Formula, Space group, Functional, DOS at the Fermi level [per eV per atom]
Ca3InAs2N, #71, DFT (r2SCAN), 0.005
Tm9Fe10Ge10, Immm, DFT (r2SCAN), 0.48
Ni2AlO4, #74, r2SCAN+U, 0.17
BaMn2AsN2, #2, DFT (r2SCAN), 0.095
SrMg2Ge, #129, DFT (r2SCAN), 0.14
TiIr, #63, DFT (r2SCAN), 0.73
CaRh4Sb2, P42/mnm, DFT (r2SCAN), 0.59
HfNb5Mo4, P4/mmm, DFT (r2SCAN), 0.94
Sr4RhI3, #13, r2SCAN+rVV10, 0.36
La2PtSn4, #38, DFT (r2SCAN), 0.39
SrCaCuZn, #160, r2SCAN+rVV10, 0.63
Ti9InGa2, #123, DFT (r2SCAN), 0.84
LaAgZn2, #225, DFT (r2SCAN), 0.37
W2C, Pnnm, DFT (r2SCAN), 0.47
face-centered tetragonal indium, -, DFT (r2SCAN), 0.41
Mg2NbIr2, #65, DFT (r2SCAN), 0.53
Zr5Bi3P, P63/mcm, DFT (r2SCAN), 0.74
ordered YCuSn0.5Si0.5, #187, DFT (r2SCAN), 0.34
Sr2FeCuSn4, Amm2, DFT (r2SCAN), 0.41
La2Pt3AuSn4, #115, DFT (r2SCAN), 0.41
Sm2Pt3Ge5, #72, DFT (r2SCAN), 0.25
AlGe, #44, DFT (r2SCAN), 0.19
ordered Ba0.75Sr0.25Au, #229, DFT (r2SCAN), 0.76
CuZn, Pnma, DFT (r2SCAN), 0.28
Hf6CoPt2, Amm2, DFT (r2SCAN), 0.86
Hf3Pd4, #148, DFT (r2SCAN), 0.54
Sc2PdGe2, P4/mbm, DFT (r2SCAN), 0.59
EuMgCdAs2, #156, DFT (r2SCAN), 0.023
La4Bi3N2, #12, r2SCAN+rVV10, 0.45
Mg3Ag2In3, #155, DFT (r2SCAN), 0.37
Zr4O, Pm-3m, DFT (r2SCAN), 0.66
Sc2Pd, Fd-3m, DFT (r2SCAN), 0.73